Computed values

VBO4 [I-4] was studied in r2SCAN, where its net magnetic moment μ equals 0.00 Bohr magnetons per atom. The (001) surface of Ca7In3O2 [Cmmm] (ending in Ca5O2 over Ca2In3 and, on the other side, ending in Ca2In3 over Ca5O2) was studied in r2SCAN, where its averaged surface energy E_surf equals 0.84 J m⁻² and its directionally averaged mean tensile surface stress f equals 0.3 N/m.